AgF (space group I4/mmm) | r2SCAN | conventional cell volume 123.4 Å³ | number of atoms in the cell 8 | volume per atom 15.42 Å³
Hf₄TaN₅ (space group I4/m) | r2SCAN | volume of the unit cell (Z = 2) 227.8 Å³
Rb₃KH₄ (space group Pm3̄m) | PBEsol | unit-cell volume 200.9 Å³ | number of formula units Z 1
SrZn2Sn2 (space group P21/m) | r2SCAN | unit cell volume 243.0 Å³ | number of atoms in the cell 10
NaBiO₃ (space group R3c) | HSE06 | unit cell volume (hexagonal axes) 389.4 Å³ | number of atoms in the cell 30
LiAgSnAs2 (space group P-4m2) | PBE | conventional cell volume (5 atoms) 118.7 Å³
Ag₃Sb (space group Pmm2) | LDA | conventional cell volume 73.76 Å³ | number of atoms in the cell 4
SnGe₃Te₄ (space group P3m1) | r2SCAN+rVV10 | volume of the unit cell 256.8 Å³ | number of atoms in the cell 8
CoIrP (space group Pnma) | r2SCAN | conventional cell volume 155.3 Å³ | number of formula units Z 4 | volume per atom 12.94 Å³
AlRhF₆ (space group R3̄) | vdW-DF-C09 | unit-cell volume (hexagonal axes, 24 atoms) 255.8 Å³
Ni₃FeAl₄ (space group P4/mmm) | PBEsol | unit cell volume (8 atoms) 93.17 Å³
CuSiB₆ (space group Cmce) | HSE06 | volume of the unit cell (64 atoms) 567.0 Å³ | volume per atom 8.860 Å³